{"compound": "KCsO2Cl", "space_group": "Cm, No. 8", "method": "r²SCAN", "density of states within about 0.2 eV of the Fermi level [states/eV per atom]": 1.775}